Calculated properties

compound	symmetry	method	result
Li4As2O7	P-1	DFT (r2SCAN)	Li phonon band center 422 1/cm; As phonon band center 325 1/cm; O phonon band center 467 1/cm
tetragonal AlGaSe4Sr	P4/nbm, no. 125	r2SCAN+rVV10	Sr phonon band center 98 1/cm; Ga phonon band center 177 1/cm; Al phonon band center 323 1/cm; Se phonon band center 143 1/cm
NdCu3Fe4O12	Im-3	r2SCAN+U	Nd phonon band center 130 1/cm; Cu phonon band center 269 1/cm; Fe phonon band center 248 1/cm; O phonon band center 443 1/cm
LaY2ScSe6	R3	r2SCAN+rVV10	La phonon band center 104 1/cm; Y phonon band center 140 1/cm; Sc phonon band center 186 1/cm; Se phonon band center 130 1/cm